First-principles data

Compound & Space group & Case & Functional & Remark & Result \\
\hline
Na₃Cu(NO₃)(P₂O₇)·3H₂O & P2₁/m, no. 11 & - & DFT-r2SCAN & - & ΔE_hull 0.0 meV/atom; cohesive energy (E_coh) 4.24 eV atom⁻¹; density 2.50 g/cc \\
Cd2 Hg1 Mg2 S5(010) surface & Cm, no. 8 & 8.2 Å slab & DFT-PBEsol & - & surface electron affinity (EA) 4.18 eV \\
Se5 Ta1 & Cmcm, no. 63 & - & r²SCAN+rVV10 & - & imaginary dielectric function ε_2 (interband only) at 0.5 eV 44; imaginary dielectric function ε_2 (interband only) at 0.75 eV 32; imaginary dielectric function ε_2 (interband only) at 1 eV 15; imaginary dielectric function ε_2 (interband only) at 1.25 eV 11; imaginary dielectric function ε_2 (interband only) at 1.5 eV 9.2; imaginary dielectric function ε_2 (interband only) at 2 eV 6.2 \\
Ga4 Y2 Zr3 & P2₁/c, no. 14 & - & DFT-r2SCAN & - & 4d-projected electron count per Y site in the occupied bands 2.0; centroid of the occupied Y 4d PDOS (E_F = 0) -1.59 eV; 4d-projected electron count per Zr site in the occupied bands 2.9; centroid of the occupied Zr 4d PDOS (E_F = 0) -1.45 eV; 4s-projected electron count per Ga site in the occupied bands 1.1; centroid of the occupied Ga 4s PDOS (E_F = 0) -6.29 eV \\
Cl2 Cs2 F2 Mn1 & I4/mmm, no. 139 & - & r²SCAN+U+rVV10 & - & energy offset ΔE to the next same-spin valence band 0.54 eV \\
full-Heusler Co₂MnAl & - & double counting: fixed, bands: r2scan, kelvin: 600 & r²SCAN+DMFT at 600 K with a fixed double counting, paramagnetic, with an assumed rate for phonons & - & DMFT resistivity at 600 K 178 μΩ-cm; paramagnetic-state thermoelectric power at 600 K from dynamical mean-field theory 7 μV K⁻¹ \\
Cu1 Ga3 Ti5 & P6₃/mcm, no. 193 & - & DFT-r2SCAN & - & Weiss temperature θ_W 136 K \\
Na2PbOsO6 & C2/m & - & DFT-r2SCAN & - & ΔE_hull 71 meV/atom; cohesive energy (E_coh) 4.33 eV atom⁻¹; density 6.58 g/cc; formation energy with SOC -1.288 eV atom⁻¹ \\
Cs1 Na1 O3 Ti1 & Cmcm, no. 63 & V_Na & DD-RSH-CAM & further charges may be stable & trap level E_t − E_v (0/-) 2.13 eV; trap depth E_c − E_t (0/-) 5.07 eV \\
Ga2 La1 Pd1 & Cmmm, no. 65 & - & DFT-r2SCAN & - & magnitude of e²qQ/h at the Pd site 92.0 MHz; highest zero-field quadrupole resonance frequency of the Pd nuclei 27.5 MHz \\
Ti2Fe3Ir & P63/mmc & - & DFT-r2SCAN & - & average QTAIM charge of Ti 1.37 e; average QTAIM charge of Fe -0.27 e; average QTAIM charge of Ir -1.92 e \\
Co1 Ni5 Pd2 & Immm, no. 71 & - & DFT-r2SCAN & - & magnetic polarization J 0.75 T; spin polarization at E_F -67 % \\
Nb1 Os1 Sb1 & F4̄3m, no. 216 & - & DFT-HSE06 & - & theoretical minimum vertical gap between the valence and conduction bands 2.25 eV; theoretical SOC-corrected band gap 0.89 eV; theoretical lowest direct bandgap including spin-orbit interaction 2.20 eV \\
Fe1 Np1 O6 Tl1 & P3̄1c, no. 163 & - & DFT-r2SCAN & - & ΔE_hull 54 meV/atom; cohesive energy (E_coh) 5.08 eV atom⁻¹; density 8.40 g/cc; formation energy with SOC -1.973 eV atom⁻¹ \\
Cr3 N8 Ti5 & P4mm, no. 99 & - & vdW-DF2 & - & electronic DOS in a window of about ±0.4 eV centered on the Fermi energy 0.417 states/eV per atom; spin polarization ratio near the Fermi energy -0.07 %; highest spin moment of any atom 2.333 μB \\
P5 Sc1 Ti4 & P6₃/mmc, no. 194 & - & r²SCAN+rVV10 & - & ΔE_f -1.37 eV atom⁻¹ \\